Computed values

Hg6S2SeTe3 (P3m1)
functional: PBEsol
volume of the conventional unit cell (12 atoms): 367.1 Å³
volume per atom: 30.59 Å³

cubic TiPdGe (F4̄3m)
functional: r2SCAN
volume of the conventional unit cell: 207.1 Å³
number of formula units Z: 4

tetragonal Co₄Ni₂Al₅In (I4/mmm)
functional: PBEsol
volume of the conventional unit cell: 288.1 Å³
number of atoms in the cell: 24
volume per atom: 12.00 Å³

trigonal W₄S₅Se₃ (P3m1)
functional: rVV10
volume of the conventional unit cell: 235.1 Å³
number of formula units Z: 1
volume per atom: 19.59 Å³

orthorhombic CsYZnSe₃ (Cmcm)
functional: PBE0
volume of the conventional unit cell (24 atoms): 739.2 Å³

trigonal CoAl₂ (P3̄m1)
functional: r2SCAN
volume of the conventional unit cell: 75.00 Å³
number of atoms in the cell: 6
volume per atom: 12.50 Å³

Ga2AsSb (Pmn21)
functional: PET-OMat-S (machine-learned potential)
volume of the conventional unit cell (8 atoms): 214.2 Å³

orthorhombic Ca₂Ag₇ (Cmcm)
functional: PET-OMat-S (machine-learned potential)
volume of the conventional unit cell (Z = 4): 757.8 Å³

tetragonal TiWRu₂ (P4/mmm)
functional: MACE-MPA-0 (machine-learned potential)
volume of the conventional unit cell (4 atoms): 58.09 Å³

trigonal GaAlB₂P₄ (P3m1)
functional: PBEsol
volume of the conventional unit cell: 125.7 Å³
number of atoms in the cell: 8

rhombohedral LiTiS₂ (lithium titanium disulfide) (R3̄m)
functional: r2SCAN
volume of the conventional unit cell (hexagonal axes, Z = 6): 389.3 Å³
volume per atom: 16.22 Å³

orthorhombic ScNbSi (Pnma)
functional: r2SCAN
volume of the conventional unit cell (12 atoms): 220.0 Å³
volume per atom: 18.33 Å³

TlCd2O2(BO3) (P2/m)
functional: r2SCAN
volume of the conventional unit cell: 231.3 Å³
number of atoms in the cell: 18
volume per atom: 12.85 Å³

Ga2CO (R3m)
functional: r2SCAN
volume of the conventional unit cell (hexagonal axes): 148.0 Å³
number of atoms in the cell: 12
volume per atom: 12.33 Å³

UAu2Al2 (Cmme)
functional: PBEsol
remark: not the ground state
volume of the conventional unit cell (20 atoms): 381.5 Å³
volume per atom: 19.07 Å³

zinc blende ZnS
functional: r2SCAN
volume of the conventional unit cell: 156.6 Å³
number of formula units Z: 4